Calculated properties

## RbGaSi₇Te₁₂ (P1), temperature: 300
Boltzmann equation in r²SCAN results
mean ratio of phonon line width to phonon frequency at 300 K (DFT-BTE, r2SCAN): 11.12 %